{"formula": "GeSi3TaW", "sg": "No. 99", "case": "+0.8% (100) biaxial strain", "xc": "PET-MAD-S 1.6 (machine-learned potential)", "remark": "without LO-TO splitting", "highest Γ-point phonon frequency [cm-1]": 354}
{"formula": "NaCl-type MgSe", "case": "Cu-for-Mg substitution (Cu_{Mg})", "xc": "r²SCAN with HSE06 band edges", "remark": "further charges may be stable", "N_unpaired (q = 0)": 1, "N_unpaired (q = -1)": 0.00}
{"formula": "Al3Nb12Sn", "sg": "No. 47", "xc": "r²SCAN", "reflectance dip wavelength [nm]": 480, "reflectance at the dip [%]": 53}
{"formula": "monoclinic NaSbS2", "sg": "C2/c", "xc": "r²SCAN", "vibrational Helmholtz free energy at 50 K [meV atom⁻¹]": 30, "vibrational Helmholtz free energy at 100 K [meV atom⁻¹]": 25, "vibrational Helmholtz free energy at 200 K [meV atom⁻¹]": 4, "vibrational Helmholtz free energy at 298 K [meV atom⁻¹]": -28, "vibrational Helmholtz free energy at 600 K [meV atom⁻¹]": -168, "vibrational Helmholtz free energy at 1000 K [meV atom⁻¹]": -413}
{"formula": "NiZn2Zr", "sg": "No. 63", "xc": "r²SCAN", "bulk elastic modulus [GPa]": 134}
{"formula": "P63/mmc Hf2S(10-12) on Pmmn Cu3Ge(001)", "xc": "r²SCAN+rVV10", "ideal work of separation (W_sep) [J/m^2]": 3.13, "shortest nearest-neighbor distance across the interface [Å]": 2.50, "work function difference (film minus the substrate) [eV]": -0.723}
{"formula": "non-crystalline AlSiYScOx (Al:Si:Y:Sc = 75:10:10:5)", "xc": "a learned potential", "dens. [g/cm^3]": 3.201, "atomic density [atoms/nm³]": 83.338, "coordination number averaged over all cations": 4.693}
{"formula": "Ba2Ca2P2O", "sg": "I4/mmm", "xc": "r²SCAN+rVV10", "magnitude of the O quadrupole coupling constant [MHz]": 0.970, "highest-frequency O NQR line [MHz]": 0.291}
{"formula": "2H-S2Sn", "sg": "No. 164", "xc": "G0W0 from r²SCAN (with r²SCAN's spin-orbit coupling added)", "smallest direct bandgap in single-shot GW (G₀W₀) with spin–orbit effects [eV]": 3.07, "calculated ΔEg (direct minus fundamental, SOC-corrected G0W0) [eV]": 0.62}
{"formula": "ClHO3Pb3", "sg": "No. 26", "xc": "r²SCAN + spin-orbit coupling", "spin splitting of the valence band [meV]": 9, "CB spin splitting [meV]": 7, "conduction-band spin-splitting coefficient α [eV Å]": 0.19}
{"formula": "GaLaO4Sr", "sg": "No. 107", "case": "La monovacancy (V_{La}), at the defect's most favorable μ limit", "xc": "r²SCAN with HSE06 band edges", "energy of formation for net charge +3 with the electron chemical potential at the VBM [eV]": 3.98, "energy of formation for net charge +2 with the electron chemical potential at the VBM [eV]": 4.31, "energy of formation for net charge +1 with the electron chemical potential at the VBM [eV]": 3.95, "energy of formation for net charge 0 with the electron chemical potential at the VBM [eV]": 4.82, "energy of formation for net charge -2 with the electron chemical potential at the VBM [eV]": 7.08, "energy of formation for net charge -3 with the electron chemical potential at the VBM [eV]": 8.71}
{"formula": "non-crystalline Si–Te–Se (17 at.% Si, 70 at.% Te and 13 at.% Se)", "xc": "r²SCAN+rVV10", "remark": "a learned potential made the glass; its conductivities tend to be high", "minimum thermal conductivity at 300 K (Cahill-Pohl model) [W/(m·K)]": 0.23, "high-temperature amorphous limit of thermal conductivity (Cahill–Pohl) [W/(m·K)]": 0.23, "P-wave velocity VP [km/s]": 2.15, "vT [km/s]": 1.15}